{"formula": "GaAl₃As₂Sb₂", "sg": "P4̄m2", "case": "Sn at the Ga position (Sn_Ga), 1 of 4 replaced", "xc": "HSE06", "substitution energy E_sub [eV]": 1.60}
{"formula": "NaLa(CO3)2", "sg": "Pmc21", "xc": "r2SCAN", "conduction-band effective mass [m_e]": 8.50}
{"formula": "BaSbP", "sg": "P2₁/m", "xc": "r2SCAN+rVV10", "n(Ba 5p) per atom summed over filled states": 6.0, "mean energy of the filled barium 5p states measured from the Fermi level [eV]": -13.46, "n(Sb 5s) per atom summed over filled states": 1.8, "mean energy of the filled antimony 5s states measured from the Fermi level [eV]": -8.86, "n(Sb 5p) per atom summed over filled states": 3.7, "mean energy of the filled antimony 5p states measured from the Fermi level [eV]": -2.30}
{"formula": "Cs2InAsTe", "sg": "Ima2", "xc": "HSE06", "theoretical minimum vertical gap between the valence and conduction bands [eV]": 2.05, "theoretical band gap including spin-orbit coupling [eV]": 2.02}
{"formula": "ordered Ta₁.₅Nb₀.₅Si", "sg": "Cmmm", "xc": "PBEsol", "theoretical band-gap energy [eV]": 0.00}
{"formula": "Ca₃InO", "sg": "Pm3̄m", "xc": "LDA+U", "lowest ω_opt(Γ) (< 0 if imaginary) [cm-1]": 115.3}
{"formula": "NaAlF4", "sg": "Cmcm", "xc": "r2SCAN", "energy above hull (E_hull) [meV atom⁻¹]": 2, "cohesive energy of the solid [eV per atom]": 4.98, "volumetric mass density [g/cm3]": 2.95}
{"formula": "Ca₃Ga₂Sn₄", "sg": "C2/m", "xc": "r2SCAN", "R(450 nm) [%]": 60, "R(550 nm) [%]": 54, "R(633 nm) [%]": 52, "R(650 nm) [%]": 52}
{"formula": "Mg₆NiMnO₈", "sg": "P4/mmm", "xc": "r2SCAN+U", "mean atomic volume [Å^3/atom]": 9.5}
{"formula": "Cu2SiS3", "sg": "Imm2", "xc": "r2SCAN+SOC", "remark": "The undoped crystal's own electrons and holes change the coefficient by 10 μV/K or more up to 10¹⁹ per cm³ at 600 K and up to 10²⁰ at 900 K, and the second set's often at heavier doping and lower temperature too. Those values, of which some even have their sign reversed, hang on the gap, and on giving electrons and holes the same relaxation time. r2SCAN usually makes a gap too narrow. HSE06 gives these bands a gap of 1.14 eV", "σ/τ at zero doping and T = 300 K [×10¹⁸ per Ω m s]": 0.0017, "σ/τ at zero doping and T = 600 K [×10¹⁸ per Ω m s]": 0.23, "σ/τ at zero doping and T = 900 K [×10¹⁸ per Ω m s]": 1.4}
{"formula": "Na2Sc3Cl8", "sg": "Cm", "xc": "r2SCAN", "mean Bader atomic volume of sodium [Å³]": 9.9, "mean Bader atomic volume of scandium [Å³]": 12.0, "mean Bader atomic volume of chlorine [Å³]": 31.5}
{"formula": "In₄AlPSb₄", "sg": "R3m", "xc": "LAK", "density of states within about 0.2 eV of the Fermi energy [states/eV per atom]": 0.034}
{"formula": "Y₇PdS₅", "sg": "Cmcm", "xc": "r2SCAN", "formation energy [eV per atom]": -1.91}
{"formula": "HfV2Al4", "sg": "I4/mmm", "xc": "r2SCAN", "imaginary part of the dielectric constant due to interband transitions at 0.5 eV": 55, "imaginary part of the dielectric constant due to interband transitions at 0.75 eV": 36, "imaginary part of the dielectric constant due to interband transitions at 1 eV": 25, "imaginary part of the dielectric constant due to interband transitions at 1.25 eV": 23, "imaginary part of the dielectric constant due to interband transitions at 1.5 eV": 26, "imaginary part of the dielectric constant due to interband transitions at 2 eV": 24}
{"formula": "La2GeS5", "sg": "P21/c", "xc": "r2SCAN", "magnetic moment per atom [μB/atom]": 0.00}
{"formula": "Pd₂AuSn₄", "sg": "R3̄m", "xc": "OFR2", "density of states within about 0.4 eV of the Fermi energy [states/eV per atom]": 0.356}